compound & symmetry & method & remark & result \\
\hline
nickel germanide & P2$_{1}$3 & PBEsol & - & cell volume V (8 atoms) 101.1 Å³ \\
SrBaTe$_{2}$ & P4/mmm & PBEsol & - & cell volume V 156.8 Å³; number of formula units Z 1 \\
RhSrGe$_{3}$ & I4mm & AM05 & - & cell volume V (Z = 2) 197.9 Å³ \\
SnPbS$_{2}$ & Pmm2 & CHGNet 0.3.0 (machine-learned potential) & doubtful & cell volume V (Z = 1) 104.5 Å³ \\
cubic zirconium tungstate & P2$_{1}$3 & r2SCANh & - & cell volume V 776.2 Å³; number of formula units Z 4 \\
InMoSbO6 & P42nm & r²SCAN & - & cell volume V (18 atoms) 216.0 Å³ \\
rhombohedral SbI3 & R-3 & vdW-DF-cx & - & cell volume V (hexagonal axes) 967.2 Å³; number of atoms in the cell 24 \\
La3RuTe & C2/m & PET-OMat-S (machine-learned potential) & - & cell volume V (Z = 4) 611.2 Å³ \\
CuRbBr$_{3}$ & I4/mcm & r2SCAN+rVV10 & - & cell volume V 558.6 Å³; number of formula units Z 4 \\
Bi$_{8}$Te$_{9}$ & R$\bar{3}$m & r2SCAN+rVV10 & - & cell volume V (hexagonal axes, Z = 3) 1783 Å³ \\
CaF2-type nickel disilicide & - & PBEsol & - & cell volume V (12 atoms) 157.4 Å³; volume per atom 13.12 Å³ \\
LaTiSiO5 & C2/c & r2SCAN+U & - & cell volume V (32 atoms) 398.4 Å³ \\
Pb$_{4}$SSe$_{3}$ & C2/m & GFN1-xTB (tight binding) & - & cell volume V (16 atoms) 403.8 Å³ \\
Sn$_{2}$Pd$_{3}$Co$_{5}$Sr$_{4}$Ge$_{6}$ & Fmm2 & r²SCAN & - & cell volume V 1544 Å³; number of formula units Z 4 \\
Co2PtNi & Cmmm & EAM (force field) & - & cell volume V (Z = 2) 94.06 Å³ \\
YOs3Be2Al6 & P6/mmm & r²SCAN & - & cell volume V (12 atoms) 173.8 Å³ \\
sodium orthovanadate & I$\bar{4}$2m & LDA & - & cell volume V (Z = 2) 224.5 Å³ \\
Ti$_{3}$Mg$_{2}$O$_{8}$ & P4$_{3}$32 & r²SCAN & - & cell volume V (52 atoms) 597.5 Å³; volume per atom 11.49 Å³ \\
Sn$_{2}$CsAs$_{3}$ & P$\bar{4}$m2 & HSE06 & - & cell volume V (Z = 1) 192.3 Å³; volume per atom 32.05 Å³ \\
Nb$_{4}$CN$_{2}$ & I$\bar{4}$m2 & PET-OMat-S (machine-learned potential) & - & cell volume V (Z = 2) 174.0 Å³ \\
Hf6Co8Ni8P7 & Fm-3m & PBE & - & cell volume V 1418 Å³; number of atoms in the cell 116 \\
Nb5Mo3 & R32 & PET-OMat-S (machine-learned potential) & - & cell volume V (hexagonal axes, 24 atoms) 424.4 Å³ \\
AlNaGeO$_{4}$ & I$\bar{4}$ & SevenNet-l3i5 (machine-learned potential) & - & cell volume V (Z = 2) 203.5 Å³ \\
CaGaAlTe4 & P4/nbm & r²SCAN & - & cell volume V 445.7 Å³; number of atoms in the cell 14 \\